r2SCAN+rVV10 predicts that Lu2SnC MAX phase has a cell volume V of 162.0 Å³ and a number of formula units Z of 2.

PET-OMAD-S (machine-learned potential) predicts that monoclinic Si2GeC (space group Cm, #8) has a unit cell volume (16 atoms) of 239.8 Å³.

DFT-r2SCAN predicts that rhombohedral Ti3NbCu3 (space group R3m, #160) has a unit-cell volume (hexagonal axes, 21 atoms) of 319.7 Å³.

PET-OMAD-S (machine-learned potential) predicts that trigonal B5AlSb6 (space group P3m1, #156) has a cell volume V (12 atoms) of 232.4 Å³.